First-principles data

With r2SCAN with spin–orbit coupling, we obtain for electrons in the conduction band of MgS (magnesium sulfide) (R3m) a Seebeck coefficient α for a doping density of 1e+18/cm³ at 900 K of -476 μV/K, a Seebeck coefficient α for a doping density of 1e+19/cm³ at 900 K of -281 μV/K and a Seebeck coefficient α for a doping density of 1e+20/cm³ at 900 K of -114 μV/K.

With HSE06 with spin–orbit coupling, we obtain for holes in Ba6Mg7F26 (Immm) (remark: The holes are so heavy that they may hop rather than move in bands, which the calculation assumes) a Seebeck coefficient α for a doping density of 1e+18/cm³ at 900 K of 805 μV/K, a Seebeck coefficient α for a doping density of 1e+19/cm³ at 900 K of 607 μV/K, a Seebeck coefficient α for a doping density of 1e+20/cm³ at 900 K of 409 μV/K and a Seebeck coefficient α for a doping density of 1e+21/cm³ at 900 K of 213 μV/K.

With r2SCAN with spin–orbit coupling, we obtain for holes in TiSnF6 (C2/c) a Seebeck coefficient α for a doping density of 1e+18/cm³ at 900 K of 770 μV/K, a Seebeck coefficient α for a doping density of 1e+19/cm³ at 900 K of 571 μV/K, a Seebeck coefficient α for a doping density of 1e+20/cm³ at 900 K of 373 μV/K and a Seebeck coefficient α for a doping density of 1e+21/cm³ at 900 K of 179 μV/K.

Calculations on holes in rock-salt strontium telluride with r2SCAN with spin–orbit coupling yield a Seebeck coefficient α for a doping density of 1e+18/cm³ at 900 K of 616 μV/K, a Seebeck coefficient α for a doping density of 1e+19/cm³ at 900 K of 418 μV/K, a Seebeck coefficient α for a doping density of 1e+20/cm³ at 900 K of 228 μV/K and a Seebeck coefficient α for a doping density of 1e+21/cm³ at 900 K of 87 μV/K.